{"formula": "V2Co3Ga", "sg": "Cmmm", "xc": "r²SCAN", "plasma frequency ωp [eV]": 1.76, "r.m.s. Fermi speed [×10⁵ m/s]": 2.04, "electrical resistivity times electron MFP [×10⁻¹⁶ Ω m²]": 37.8, "plasma frequency along the direction where it is lowest [eV]": 0.70, "maximum Drude plasma frequency [eV]": 2.14, "best-axis ρλ [×10⁻¹⁶ Ω m²]": 25.8}
{"formula": "Fe2AlGe", "sg": "Fm-3m", "xc": "r²SCAN", "plasma frequency ωp [eV]": 4.32, "r.m.s. Fermi speed [×10⁵ m/s]": 3.98, "electrical resistivity times electron MFP [×10⁻¹⁶ Ω m²]": 11.2}
{"formula": "Sc2Ru2In", "sg": "Immm", "xc": "r²SCAN", "plasma frequency ωp [eV]": 3.88, "r.m.s. Fermi speed [×10⁵ m/s]": 4.78, "electrical resistivity times electron MFP [×10⁻¹⁶ Ω m²]": 16.6, "plasma frequency along the direction where it is lowest [eV]": 3.47, "maximum Drude plasma frequency [eV]": 4.16, "best-axis ρλ [×10⁻¹⁶ Ω m²]": 15.2}
{"formula": "LaYIn", "sg": "P6_3/mmc", "xc": "r²SCAN", "plasma frequency ωp [eV]": 2.97, "r.m.s. Fermi speed [×10⁵ m/s]": 3.28, "electrical resistivity times electron MFP [×10⁻¹⁶ Ω m²]": 19.6, "plasma frequency along the direction where it is lowest [eV]": 2.70, "maximum Drude plasma frequency [eV]": 3.46, "best-axis ρλ [×10⁻¹⁶ Ω m²]": 14.3}